First-principles data

We ran r²SCAN on NiAuCd2 (R3m) and found that its min. optical phonon freq. at Γ (imag. as negative) is 46.24 cm^-1. When LiBiF6 (P312) is calculated with LDA, the min. optical phonon freq. at Γ (imag. as negative) is 114.6 cm^-1. We ran GGA-PBEsol on Ba3W2N6 (I4/mmm) and found that its min. optical phonon freq. at Γ (imag. as negative) is 49.70 cm^-1. When Ge2Sb2Te3S2 (Cm) is calculated with MACE-MPA-0 (machine-learned potential), the min. optical phonon freq. at Γ (imag. as negative) is -134.2 cm^-1. When TaNb3Mo4 (Pmmm) is calculated with HSE, the min. optical phonon freq. at Γ (imag. as negative) is 89.40 cm^-1. When 2H delafossite AgAlO2 ((11-20) biaxial strain, ε = -0.75%) is calculated with r²SCAN, the min. optical phonon freq. at Γ (imag. as negative) is 42.20 cm^-1, the average electronic part of the relative permittivity is 5.300 and the long-wavelength index of refraction (isotropic average) is 2.302. We ran PET-OMat-S (machine-learned potential) on ZrMnGe (P-62m) and found that its min. optical phonon freq. at Γ (imag. as negative) is 103.1 cm^-1. When Hf2Pb (I4/mcm) is calculated with PET-OMat-S (machine-learned potential), the min. optical phonon freq. at Γ (imag. as negative) is -28.98 cm^-1. We ran r2SCAN+D3(BJ) on Sc3VO4Br4 (Fmm2) (at 3 GPa) and found that its min. optical phonon freq. at Γ (imag. as negative) is 56.54 cm^-1. We ran r²SCAN on CdHg3Zn2Se6 (P3m1) and found that its min. optical phonon freq. at Γ (imag. as negative) is 15.55 cm^-1, its average lattice thermal conductivity at room temperature is 0.784 W/(m·K), its lattice thermal conductivity κ⊥ (normal to c) at room temperature is 0.963 W/(m·K) and its average lattice thermal conductivity of the isotopically pure crystal at room temperature is 0.790 W/(m·K). When SnGe8Si3 (Pmm2) is calculated with r²SCAN, the min. optical phonon freq. at Γ (imag. as negative) is 52.24 cm^-1. We ran PET-MAD-S 1.6 (machine-learned potential) on InGa2AlP4 (P3m1) (fixed InGa2AlAs4 cell) and found that its min. optical phonon freq. at Γ (imag. as negative) is 56.59 cm^-1. When YTiCu2 (P4/mmm) is calculated with GGA-PBEsol, the min. optical phonon freq. at Γ (imag. as negative) is 103.3 cm^-1. When B19 TiAu martensite (-3% (100) biaxial strain, out-of-plane dimension fixed) is calculated with PET-OMat-S (machine-learned potential), the min. optical phonon freq. at Γ (imag. as negative) is 77.57 cm^-1. When BaZnGe (P63/mmc) is calculated with HSE, the min. optical phonon freq. at Γ (imag. as negative) is 65.26 cm^-1. We ran rVV10 on LaSc2H3At6 (Cm) and found that its min. optical phonon freq. at Γ (imag. as negative) is 48.79 cm^-1. When CaRh2Zn2B (P4/mmm) is calculated with PET-OMat-S (machine-learned potential), the min. optical phonon freq. at Γ (imag. as negative) is 91.72 cm^-1. We ran r²SCAN on Fe3Ge (Pm-3m) (-2% uniaxial strain along [111]) and found that its min. optical phonon freq. at Γ (imag. as negative) is 196.2 cm^-1. We ran LDA on BiSbOS2 (P4/nmm) and found that its min. optical phonon freq. at Γ (imag. as negative) is -114.7 cm^-1. We ran LDA on MgAg2Sn (P4/mmm) and found that its min. optical phonon freq. at Γ (imag. as negative) is 84.45 cm^-1. When IF3 (Cmc21) (at 2 GPa) is calculated with rVV10, the min. optical phonon freq. at Γ (imag. as negative) is 37.28 cm^-1. We ran GGA-PBEsol on ordered In0.5Ga0.5S (P21/m) (+2.4% (010) biaxial strain, out-of-plane dimension fixed) and found that its min. optical phonon freq. at Γ (imag. as negative) is 36.34 cm^-1. We ran GGA-PBEsol on ZnGeO3 (Amm2) and found that its min. optical phonon freq. at Γ (imag. as negative) is 42.17 cm^-1, its average electronic part of the relative permittivity is 3.429 and its long-wavelength index of refraction (isotropic average) is 1.852. We ran PET-OMat-S (machine-learned potential) on Sn3PbSi2 (Imm2) ((100) biaxial strain, ε = +2.4%) and found that its min. optical phonon freq. at Γ (imag. as negative) is 35.51 cm^-1. We ran HSEsol on MnPt (Pmma) (remark: not the ground state; doubtful) and found that its min. optical phonon freq. at Γ (imag. as negative) is 52.57 cm^-1. We ran HSE06+D3(BJ) on Ga2Si4O11 (P-1) and found that its min. optical phonon freq. at Γ (imag. as negative) is -144.6 cm^-1. When Sn3Si5GeC3 (Cm) is calculated with GGA-PBEsol, the min. optical phonon freq. at Γ (imag. as negative) is 94.84 cm^-1. When MgZr2Rh (P4mm) is calculated with r²SCAN, the min. optical phonon freq. at Γ (imag. as negative) is 126.2 cm^-1. We ran r²SCAN on ScHfRuFe (F-43m) and found that its min. optical phonon freq. at Γ (imag. as negative) is 168.0 cm^-1. We ran HSE on ZrNbAs (I4/mmm) and found that its min. optical phonon freq. at Γ (imag. as negative) is 118.0 cm^-1. When Rb3InI4 (Cmmm) is calculated with r²SCAN, the min. optical phonon freq. at Γ (imag. as negative) is 19.50 cm^-1, the average electronic part of the relative permittivity is 3.214 and the long-wavelength index of refraction (isotropic average) is 1.793. When TaNb5S6 (P-31m) (+1% biaxial strain in the (0001) plane) is calculated with HSE, the min. optical phonon freq. at Γ (imag. as negative) is 86.88 cm^-1.